Simulation summary

- NbVGeC (P-3m1): r²SCAN field gradient's asymmetry (Ge) 0.00, quadrupole coupling size (Ge) 74.8 MHz, highest NQR line (Ge) 12.5 MHz
- Hf2VPt (P4/mmm): r²SCAN field gradient's asymmetry (Hf) 0.00, field gradient Vzz (V) 3.37 ×10²¹ V/m², field gradient's asymmetry (V) 0.00
- HfIr₂Pd (P4/mmm, No. 123): r²SCAN field gradient's asymmetry (Hf) 0.00, field gradient Vzz (Pd) -2.28 ×10²¹ V/m², field gradient's asymmetry (Pd) 0.00
- ordered Ba₀.₇₅Sr₀.₂₅ (Cmcm, No. 63): r²SCAN field gradient's asymmetry (Sr) 0.56
- MgZrRh₂ (P4/mmm, No. 123): r²SCAN field gradient's asymmetry (Rh) 0.00
- RbLiSbCl₆ (P312, No. 149): r²SCAN+rVV10 field gradient's asymmetry (Sb) 0.00, quadrupole coupling size (Sb) 4.85 MHz, highest NQR line (Sb) 1.45 MHz, field gradient Vzz (Cl) 17.1 ×10²¹ V/m², field gradient's asymmetry (Cl) 0.17, quadrupole coupling size (Cl) 33.9 MHz
- Hf₂Au (I4/mmm, No. 139): r²SCAN field gradient's asymmetry (Hf) 0.00
- Ba₄AgTi₃O₁₂ (Im-3m, No. 229): r²SCAN field gradient's asymmetry (Ti) 0.00, quadrupole coupling size (Ti) 1.70 MHz, highest NQR line (Ti) 0.363 MHz
- Na₆ZnBr₆Cl₂ (Fm-3m, No. 225): r²SCAN+rVV10 field gradient's asymmetry (Br) 0.00, quadrupole coupling size (Br) 84.8 MHz, highest NQR line (Br) 42.4 MHz, field gradient Vzz (Cl) 0.00 ×10²¹ V/m²
- Ba₆PN₂ (C2/m, No. 12): r²SCAN+rVV10 field gradient's asymmetry (P) 0.91, field gradient's asymmetry (N) 0.04
- K2InPuO6 (Fm-3m): r²SCAN+U field gradient's asymmetry (O) 0.00, quadrupole coupling size (O) 5.06 MHz, highest NQR line (O) 1.52 MHz
- Ti₂RuZn (P4/mmm, No. 123): r²SCAN field gradient's asymmetry (Zn) 0.00, quadrupole coupling size (Zn) 0.589 MHz, highest NQR line (Zn) 0.177 MHz
- WRhPt (I4mm, No. 107): r²SCAN field gradient's asymmetry (W) 0.00, field gradient Vzz (Rh) 4.08 ×10²¹ V/m², field gradient's asymmetry (Rh) 0.00
- TlAuS₂ (P4/mbm, No. 127): r²SCAN+rVV10 field gradient's asymmetry (Tl) 0.00, field gradient Vzz (S) -14.5 ×10²¹ V/m², field gradient's asymmetry (S) 0.24, quadrupole coupling size (S) 24.4 MHz, highest NQR line (S) 12.3 MHz
- Cu₃Au₂Be₂ (C2/m, No. 12): r²SCAN field gradient's asymmetry (Be) 0.28, quadrupole coupling size (Be) 0.256 MHz, highest NQR line (Be) 0.130 MHz
- HgC₄N₂H₄Br₂ (C2/m, No. 12): r²SCAN+rVV10 field gradient's asymmetry (C) 0.63, field gradient Vzz (N) -7.91 ×10²¹ V/m², field gradient's asymmetry (N) 0.51, quadrupole coupling size (N) 3.91 MHz, highest NQR line (N) 3.43 MHz